* orthorhombic ordered SrSn<sub>0.75</sub>Si<sub>0.25</sub> (Pmm2): DFT (PBEsol) conventional cell volume (8 atoms) 255.9 Å³
* TiSnO4 (P-421m): DFT (r2SCAN) conventional cell volume (12 atoms) 135.1 Å³
* KAu2H7 (C2): DFT (r2SCAN) conventional cell volume 323.4 Å³, number of atoms in the cell 20, volume per atom 16.17 Å³
* rhombohedral BAlNAs (R3m): hybrid DFT (HSE06) conventional cell volume (hexagonal axes, Z = 6) 298.8 Å³
* tetragonal Mg<sub>2</sub>HgZnS<sub>4</sub> (I-42m): DFT (r2SCAN) conventional cell volume 360.3 Å³, number of formula units Z 2
* tetragonal V<sub>2</sub>SF<sub>4</sub> (P4/nmm): DFT (r2SCAN) conventional cell volume 209.3 Å³, number of formula units Z 2
* monoclinic MoReC<sub>2</sub>S<sub>2</sub> (P2/m): SevenNet-l3i5 (machine-learned potential) conventional cell volume 86.84 Å³, number of formula units Z 1, volume per atom 14.47 Å³
* orthorhombic Ti<sub>2</sub>ZnGe<sub>3</sub> (Amm2): DFT (r2SCAN) conventional cell volume (12 atoms) 188.1 Å³, volume per atom 15.68 Å³
* tetragonal CdHgSnSiBi<sub>4</sub> (I-4): DFT (PBEsol) conventional cell volume 565.7 Å³, number of atoms in the cell 16
* rhombohedral La<sub>6</sub>TeS<sub>12</sub> (R-3): DFT (r2SCAN) conventional cell volume (hexagonal axes) 1559 Å³, number of formula units Z 3, volume per atom 27.35 Å³
* B2 AlRu: PET-OMAD-S (machine-learned potential) conventional cell volume 26.31 Å³, number of atoms in the cell 2
* KNaLi2O2 (P4/nmm): DFT (r2SCAN) conventional cell volume 139.2 Å³, number of formula units Z 2, volume per atom 11.60 Å³
* Ti2VGe6 (C222): DFT (r2SCAN) conventional cell volume (18 atoms) 275.4 Å³
* trigonal TlCuBrI (P3m1): WC conventional cell volume 139.2 Å³, number of formula units Z 1, volume per atom 34.81 Å³
* ZrSe2 (Pca21): DFT (LDA) conventional cell volume (12 atoms) 264.3 Å³
* ScMgCu (P-62m): DFT (r2SCAN) conventional cell volume (Z = 3) 167.3 Å³
* tetragonal Co<sub>4</sub>NbV<sub>3</sub> (I4/mmm): SevenNet-0 (machine-learned potential) conventional cell volume 198.5 Å³, number of atoms in the cell 16, volume per atom 12.41 Å³
* monoclinic TiSnPt<sub>2</sub>S<sub>2</sub>Se<sub>6</sub> (Cm): DFT (LDA) conventional cell volume 499.8 Å³, number of formula units Z 2
* trigonal Ge<sub>2</sub>SnS<sub>2</sub>Te (P-3m1): MACE-MPA-0 (machine-learned potential) conventional cell volume (6 atoms) 144.3 Å³
* orthorhombic ordered Hf<sub>0.25</sub>Zr<sub>0.75</sub>Se<sub>2</sub> (C222): GFN1-xTB (tight binding) conventional cell volume 632.0 Å³, number of atoms in the cell 24
* hR24-tungsten triboride (R-3m): vdW-DF3-opt1 conventional cell volume (hexagonal axes, 24 atoms) 219.0 Å³, volume per atom 9.125 Å³
* Ca3AlP3 (P63/m): DFT (r2SCAN) conventional cell volume (Z = 2) 363.2 Å³
* sanmartinite (zinc tungsten oxide): DFT (PBEsol) conventional cell volume 131.0 Å³, number of formula units Z 2
* monoclinic Ca<sub>7</sub>Nb<sub>2</sub>O<sub>12</sub> (P2/c): DFT (r2SCAN) conventional cell volume (42 atoms) 566.2 Å³
* tetragonal ZnRh<sub>2</sub>Pt (I4/mmm): AM05 conventional cell volume (8 atoms) 109.6 Å³
* tetragonal Co<sub>2</sub>Ni<sub>3</sub> (I4/mmm): EAM (force field) conventional cell volume 118.1 Å³, number of formula units Z 2
* orthorhombic Ba<sub>8</sub>Sr<sub>2</sub>Mg<sub>2</sub>Ga<sub>2</sub>OsTa<sub>2</sub>W<sub>3</sub>O<sub>30</sub> (Immm): r2SCAN+U conventional cell volume (Z = 2) 1308 Å³, volume per atom 13.08 Å³
* BaS3 (Aea2): SOGGA conventional cell volume 425.1 Å³, number of atoms in the cell 16
* hexagonal NiTa<sub>4</sub>S<sub>8</sub> (P6<sub>3</sub>/mmc): DFT (r2SCAN) conventional cell volume (26 atoms) 462.0 Å³, volume per atom 17.77 Å³
* MgHgSeTe (R3m): DFT (r2SCAN) conventional cell volume (hexagonal axes) 371.7 Å³, number of atoms in the cell 12
* vanadium chromium arsenide VCrAs2 (Pmc21, orthorhombic): DFT (PBEsol) conventional cell volume 113.1 Å³, number of atoms in the cell 8
* V3PdSb3 (C2/c): r2SCAN+rVV10 conventional cell volume 1076 Å³, number of atoms in the cell 56, volume per atom 19.21 Å³